When PbGeTe4 [I422] is calculated with AM05, the cell volume (Z = 2) is 366.9 Å³.

We ran GGA-PBEsol on AlGaLi [Cmmm, orthorhombic] and found that its volume of the unit cell (Z = 4) is 187.2 Å³.

We ran r²SCAN on Al2TeSSe [Cc] and found that its volume of the conventional unit cell is 575.0 Å³ and its number of formula units Z is 4.

We ran r²SCAN on In3Yb2Li [P3m1, trigonal] and found that its cell volume V is 153.4 Å³, its number of formula units Z is 1 and its volume per atom is 25.56 Å³.

When Cu2SrO2 [I41/amd, tetragonal] is calculated with HSE06, the unit cell volume is 297.6 Å³, the number of formula units Z is 4 and the volume per atom is 14.88 Å³.

When antifluorite K2S is calculated with rVV10, the unit cell volume (12 atoms) is 401.4 Å³ and the volume per atom is 33.45 Å³.

We ran HISS+SOC on Zn3Ca2SrBa6 [Cmm2, orthorhombic] and found that its unit cell volume (Z = 2) is 1113 Å³.

When La2Ru3Fe [R-3m] is calculated with SevenNet-l3i5 (machine-learned potential), the unit-cell volume (hexagonal axes) is 337.5 Å³, the number of formula units Z is 3 and the volume per atom is 18.75 Å³.

We ran r2SCAN-L on Ni2Zr2GeSi [P4mm, tetragonal] and found that its volume of the conventional unit cell is 93.09 Å³ and its number of formula units Z is 1.

When GaAl2In9Se12 [P31m, trigonal] is calculated with PBE+D3(BJ), the volume of the unit cell is 671.3 Å³, the number of formula units Z is 1 and the volume per atom is 27.97 Å³.

We ran GGA-PBEsol on TlAsP2S6 [P21] and found that its unit cell volume (Z = 2) is 468.7 Å³ and its volume per atom is 23.44 Å³.

When ordered Sc0.5Al0.5N [P3m1, trigonal] is calculated with PET-OMat-S (machine-learned potential), the volume of the conventional unit cell (4 atoms) is 50.38 Å³.

When CuZr2B2 [Cmmm, orthorhombic] is calculated with PET-OMAD-S (machine-learned potential), the cell volume is 128.9 Å³ and the number of atoms in the cell is 10.

We ran HSE06 on TaBi2NaO6 [R3, rhombohedral] and found that its volume of the conventional unit cell (hexagonal axes) is 436.8 Å³ and its number of atoms in the cell is 30.

When AlCO4 [P-1, triclinic] is calculated with r2SCAN+rVV10, the unit cell volume is 869.0 Å³, the number of atoms in the cell is 72 and the volume per atom is 12.07 Å³.

We ran r²SCAN on AuPtRhZr [Pmmm, orthorhombic] and found that its cell volume is 65.52 Å³, its number of formula units Z is 1 and its volume per atom is 16.38 Å³.

When Ru3As2P10 [P1, triclinic] is calculated with GGA-PBEsol, the unit-cell volume is 238.0 Å³ and the number of formula units Z is 1.

We ran r2SCAN+SOC on GeSi8C [R3m, rhombohedral] and found that its volume of the unit cell (hexagonal axes, Z = 3) is 552.8 Å³ and its volume per atom is 18.43 Å³.

When Al2Mg2B6O [R-3m, rhombohedral] is calculated with r²SCAN, the cell volume V (hexagonal axes, Z = 3) is 292.1 Å³.

We ran r²SCAN on InBaTeO6 [P312, trigonal] and found that its volume of the conventional unit cell is 146.8 Å³ and its number of formula units Z is 1.

When Cu2SrKF8 [I-4, tetragonal] is calculated with r²SCAN, the conventional cell volume is 328.8 Å³ and the number of formula units Z is 2.

We ran MACE-MPA-0 (machine-learned potential) on MoSiC2 [P-4m2, tetragonal] and found that its unit cell volume (4 atoms) is 46.21 Å³ and its volume per atom is 11.55 Å³.

We ran PBE0 on NbGaGe [Cmcm] and found that its cell volume V (12 atoms) is 193.3 Å³.

We ran PBE+U on Ca4Ni3F14 [P-62m] and found that its volume of the unit cell is 260.8 Å³ and its number of formula units Z is 1.